Within r2SCAN+rVV10, hexagonal UGdH₂I₄ (P6̄m2, no. 187) (600 K) is found to have a 50% quantile of the κL-weighted phonon frequency distribution of 43 cm⁻¹ and a 90% quantile of the κL-weighted phonon frequency distribution of 82 cm⁻¹.